Simulation summary

Ca3MgPNI2 [Pm, No. 6] | r²SCAN | average N-site bond length (6 nearest neighbors) 2.500 Å